Calculated properties

| formula | space group | lab value | theory | remark | K/μ | longitudinal sound velocity [km s⁻¹] | transverse elastic wave velocity v_t [km s⁻¹] | v_m [km s⁻¹] | θ_Debye [K] | theoretical minimum κ_L [W/m·K] |
|---|---|---|---|---|---|---|---|---|---|---|
| In₂NiMg₈ | Immm | - | r²SCAN | metallic, and in good metals electrons carry most of the heat | 1.85 | 4.84 | 2.71 | 3.02 | 326 | 0.75 |
| Co₅CrTi₆ | Cmmm | - | r²SCAN | metallic, and in good metals electrons carry most of the heat | 1.87 | 6.47 | 3.61 | 4.02 | 506 | 1.4 |
| Al₂Ga₅Zn₂ | P1̄ | - | r²SCAN | metallic, and in good metals electrons carry most of the heat | 5.57 | 3.74 | 1.42 | 1.61 | 185 | 0.54 |
| In₄Pd₅Ba₂ | Fmmm | - | r²SCAN | metallic, and in good metals electrons carry most of the heat | 2.88 | 3.59 | 1.75 | 1.97 | 203 | 0.48 |
| KO₂ (potassium superoxide) | P2₁/c | KO2 (phase not stated): Debye temperature = 208 K (14 to 20 K, calorimetric, from T^3 term of fit with added T^-2 term, translational modes only, above magnetic transitions) | r²SCAN | - | 2.05 | 4.34 | 2.36 | 2.63 | 306 | 0.77 |
| In₄PtPd₃ | R3 | - | r²SCAN | metallic, and in good metals electrons carry most of the heat | 3.49 | 4.02 | 1.83 | 2.06 | 235 | 0.62 |
| Ga₃Co₄Ta | I4/mmm | - | r²SCAN | metallic, and in good metals electrons carry most of the heat | 2.03 | 5.58 | 3.04 | 3.39 | 438 | 1.2 |
| Ca3Ni4Si4 | Immm | - | r²SCAN | metallic, and in good metals electrons carry most of the heat | 2.02 | 6.29 | 3.43 | 3.83 | 443 | 1.1 |
| NaCuZrS3 | Cmcm | - | r²SCAN | - | 2.55 | 4.31 | 2.19 | 2.45 | 271 | 0.67 |
| MgCo₂P₂O₈ | P2₁/c | - | r2SCAN+U | - | 2.22 | 6.34 | 3.37 | 3.76 | 485 | 1.4 |
| Zn₂MnAs₂O₈ | P1̄ | - | r2SCAN+U | - | 2.50 | 5.16 | 2.64 | 2.95 | 380 | 1.1 |
| Mn₈NbSc₃ | P1 | - | r²SCAN | metallic, and in good metals electrons carry most of the heat | 1.11 | 5.15 | 3.29 | 3.62 | 424 | 1.0 |
| VBeLa₃S₇ | P6₃ | - | r²SCAN | - | 2.01 | 4.78 | 2.62 | 2.92 | 308 | 0.70 |
| Mo₄V₅Nb | P4/mmm | - | r²SCAN | metallic, and in good metals electrons carry most of the heat | 4.93 | 5.79 | 2.31 | 2.62 | 320 | 0.97 |
| Sc₃SbTe₂ | C2/c | - | r2SCAN+rVV10 | metallic, and in good metals electrons carry most of the heat | 1.81 | 4.63 | 2.61 | 2.91 | 295 | 0.64 |
| MgSc₅ | Cm | - | r²SCAN | metallic, and in good metals electrons carry most of the heat | 1.89 | 5.67 | 3.16 | 3.52 | 360 | 0.79 |
| Ga₅NiLa₃ | P6̄2m | - | r²SCAN | metallic, and in good metals electrons carry most of the heat | 2.18 | 3.95 | 2.11 | 2.35 | 249 | 0.58 |
| Mg7NiO8 | P4/mmm | - | r2SCAN+U | - | 1.30 | 9.32 | 5.75 | 6.34 | 898 | 2.6 |
| Sc3CoNi8 | R3m | - | r²SCAN | metallic, and in good metals electrons carry most of the heat | 2.11 | 6.06 | 3.27 | 3.65 | 463 | 1.3 |
| NiPtZn2 | P4/mmm | - | r²SCAN | metallic, and in good metals electrons carry most of the heat | 2.61 | 4.72 | 2.38 | 2.67 | 338 | 0.96 |
| Ca₃Ga₂Ge₃O₁₂ (calcium gallium germanium garnet) | Ia3̄d | Debye temperature = 565 K (garnet, single crystal, from elastic constants, from measured elastic constants, Brillouin scattering) | r²SCAN | - | 1.82 | 7.29 | 4.10 | 4.56 | 602 | 1.7 |
| IrCoSrB₂ | I4̄m2 | - | r²SCAN | metallic, and in good metals electrons carry most of the heat | 1.53 | 5.01 | 2.96 | 3.28 | 395 | 1.0 |
| IrMn₂Te₆ | P3̄1m | - | r2SCAN+rVV10 | metallic, and in good metals electrons carry most of the heat | 2.29 | 2.93 | 1.54 | 1.72 | 173 | 0.38 |
| Sn₆AgSr₂ | Amm2 | - | r²SCAN | metallic, and in good metals electrons carry most of the heat | 1.69 | 3.50 | 2.01 | 2.24 | 216 | 0.44 |
| Ta3Nb4 | I4/mmm | - | r²SCAN | metallic, and in good metals electrons carry most of the heat | 4.20 | 4.53 | 1.93 | 2.18 | 247 | 0.68 |
| C₁₄H₁₅NO₃ | P2₁ | - | r2SCAN+rVV10 | - | 2.65 | 3.58 | 1.79 | 2.01 | 287 | 0.92 |
| RhHfCa | P4/nmm | - | r²SCAN | metallic, and in good metals electrons carry most of the heat | 3.37 | 3.48 | 1.61 | 1.81 | 186 | 0.44 |
| TiNi2ZnAl4 | I4/mmm | - | r²SCAN | metallic, and in good metals electrons carry most of the heat | 1.54 | 6.94 | 4.09 | 4.53 | 566 | 1.5 |
| Ag₅ScY₄ | P4/mmm | - | r²SCAN | metallic, and in good metals electrons carry most of the heat | 2.44 | 4.14 | 2.13 | 2.39 | 250 | 0.58 |
| TiHfI₆ | C2/m | - | r2SCAN+U+rVV10 | - | 1.54 | 2.08 | 1.23 | 1.36 | 120 | 0.22 |
| Zn2(TeO3)F2 | Pnma | - | r²SCAN | - | 2.00 | 4.88 | 2.67 | 2.98 | 383 | 1.1 |
| IrCo₂Ta₂ | P4/mbm | - | r²SCAN | metallic, and in good metals electrons carry most of the heat | 2.00 | 5.22 | 2.86 | 3.19 | 394 | 1.0 |